Simulation summary

We ran r²SCAN+rVV10 on BaS3(001) [P-42_1m] with an In(001) [I4/mmm] overlayer and found that its minimum distance across the interface d_min is 2.62 angstrom and its interface dipole (ID) is -0.89 eV. When ordered PtSe0.25S0.75 in P-4m2 is calculated with r2SCAN meta-GGA, the average total dielectric constant (electronic + ionic) is 14.3, the mean polar optical phonon energy is 14 meV and the mean phonon frequency is 28 meV.